Calculated properties

Compound, Space group, Theory, Result
MgZn3Te4, "Pm, No. 6", HSE06, conventional cell volume 241.6 Å³; number of formula units Z 1
CsInBiH, "P3m1, No. 156", r2SCAN, conventional cell volume (Z = 1) 134.8 Å³
Ni2GeSi, "Pmn2_1, No. 31", SevenNet-l3i5 (machine-learned potential), conventional cell volume 102.9 Å³; number of formula units Z 2; volume per atom 12.86 Å³
bcc nickel, -, PBEsol, conventional cell volume (2 atoms) 20.94 Å³
BiScO4, "Pca2_1, No. 29", r2SCAN+rVV10, conventional cell volume 320.4 Å³; number of atoms in the cell 24
CaPdAgSn2, I-4m2, rMS-RPBEl, conventional cell volume (10 atoms) 239.5 Å³
Fe2Co4NiCu, "I4/mmm, No. 139", r2SCAN, conventional cell volume (16 atoms) 178.6 Å³
molybdenum dioxide, "R3m, No. 160", PBE, "conventional cell volume (hexagonal axes, 9 atoms) 123.4 Å³"